Calculated properties

1. sapphire (Al₂O₃), Hf-H pair (Hf_Al–Hᵢ): DFT-HSE06 M_tot (q = +2) 0 μB, M_tot (q = 0) 0 μB, M_tot (q = -1) 1 μB, M_tot (q = -2) 0 μB
2. Ni₃Fe₄Si [Immm, No. 71]: DFT-r2SCAN product of resistivity and electron mean free path along the least favourable axis 15.4 ×10⁻¹⁶ Ω m², degree of spin polarization of the current 76 %
3. K2MgSnTe4 [I-42m], neutral Mg vacancy, 32-atom cell: HSEsol calculated largest energy gap near the Fermi level 0.910 eV, maximum spin magnetic moment on a single atom 0.320 μB
4. SnGa₆Mg₂ [Imm2, No. 44], Mössbauer hyperfine parameters of 119Sn: DFT-r2SCAN chemical isomer shift of tin relative to SnO₂ or CaSnO₃ 2.82 mm/s, Sn quadrupole splitting -0.31 mm/s, electric field gradient (EFG) Vzz at tin nuclei 3.71 ×10²¹ V/m², Sn-site field-gradient asymmetry parameter 0.14